Sc4Pd (I4/mmm) by r2SCAN+rVV10 → unit cell volume (10 atoms) 220.5 Å³
Zr2MoTiSi4 (Pm, No. 6) by PBEsol → unit cell volume 125.7 Å³, number of formula units Z 1
LuGaI (P-3m1, No. 164) by r2SCAN+rVV10 → unit cell volume 163.4 Å³, number of atoms in the cell 6
chalcopyrite CuTlSe2 by WC → unit cell volume (Z = 4) 416.6 Å³, volume per atom 26.04 Å³
CrAs (I41md) by r2SCAN → unit cell volume (Z = 4) 135.5 Å³
ZrWO5 (P21/c, No. 14) by r2SCAN+rVV10 → unit cell volume 356.2 Å³, number of formula units Z 4, volume per atom 12.72 Å³
Ga2AlN3 (R3, No. 146) by r2SCAN → unit cell volume (hexagonal axes) 397.8 Å³, number of atoms in the cell 36, volume per atom 11.05 Å³
Sc4PAs3 (Cmmm) by r2SCAN+SOC → unit cell volume (16 atoms) 321.2 Å³, volume per atom 20.08 Å³
NiCo2Ga3 (P4/mmm, No. 123) by PBEsol → unit cell volume 69.69 Å³, number of atoms in the cell 6, volume per atom 11.62 Å³
m-hafnium dioxide by CHGNet 0.3.0 (machine-learned potential) → unit cell volume 140.5 Å³, number of atoms in the cell 12
Sr2RhCu3 (Fmmm, No. 69) by r2SCAN → unit cell volume 1050 Å³, number of atoms in the cell 48
TaBeB (P63/mmc, No. 194) by PBE → unit cell volume 59.82 Å³, number of formula units Z 2